Computed values

compound & system & functional & remark & result \\
\hline
phosphorus replacing silicon at the interface of TiC(111) with 4H-SiC(000$\bar{1}$) & 0.76×10¹⁴ per cm² & r2SCAN & a nearly equal site gives another shift; the reference site may not be converged; an idealized interface; this method failed its lab check on Si and Ge & difference in dopant formation energy, interface minus bulk 4H-SiC -0.19 eV \\
As in place of Si at the interface of Sc3Si5(11-20) on Si(001) & 0.56×10¹⁴ per cm² & r2SCAN & an idealized interface; this method failed its lab check & segregation energy from bulk Si -1.16 eV; interfacial segregation energy relative to bulk Sc$_{3}$Si$_{5}$ -0.42 eV; n-SBH shift relative to the undoped interface 0.04 eV \\
Au/GaAs junction, Au(001) on GaAs(001), with Be_Ga at the interface & 1.56×10¹⁴ per cm² & r2SCAN & a nearly equal site gives another shift; the reference site may not be converged; an idealized interface; this method failed its lab check on Si and Ge & interfacial segregation energy relative to bulk GaAs -0.39 eV \\
SiO$_{2}$ on Si$_{0.75}$Ge$_{0.25}$(001) with H incorporated interstitially at the interface & 0.83×10¹⁴ per cm² & r2SCAN & another sort of site lies lower; an idealized interface; this method failed its lab check & interfacial segregation energy relative to bulk Si$_{0.75}$Ge$_{0.25}$ -0.40 eV; electron potential energy step due to the dopant, SiO$_{2}$ side minus Si$_{0.75}$Ge$_{0.25}$ side 0.00 eV \\
interstitial H at the TiC(111)/4H-SiC(0001) interface & 3.05×10¹⁴ per cm² & HSE06 & a nearly equal site gives another shift; the reference site may not be converged; a lone dopant may differ; an idealized interface; the same calculation in r2SCAN failed its lab check on Si and Ge & difference in dopant formation energy, interface minus bulk 4H-SiC -2.90 eV; interfacial segregation energy relative to bulk TiC -0.66 eV; impurity energy difference between bulk TiC and bulk 4H-SiC, E(TiC) − E(4H-SiC) -2.24 eV \\
Sb in place of Si at the interface of Ti5Si3(0001) on Si(111) & 1.95×10¹⁴ per cm² & HSE06 & the contact is strongly strained; the reference site may not be converged; a lone dopant may differ; an idealized interface; the same calculation in r2SCAN failed its lab check & segregation energy from bulk Si -1.14 eV; interfacial segregation energy relative to bulk Ti$_{5}$Si$_{3}$ -0.41 eV; partition energy in Ti$_{5}$Si$_{3}$ relative to Si -0.73 eV \\
Y in place of Ti at the interface of TiSi(001) on Si(111) & 0.49×10¹⁴ per cm² & r2SCAN & the contact is strongly strained; an idealized interface; this method failed its lab check & interfacial segregation energy relative to bulk TiSi -0.72 eV \\
Ga in place of Si at the interface of SiO2 on Si(001), rough model & 1.69×10¹⁴ per cm² & r2SCAN & an idealized interface; this method failed its lab check & segregation energy from bulk Si -0.16 eV \\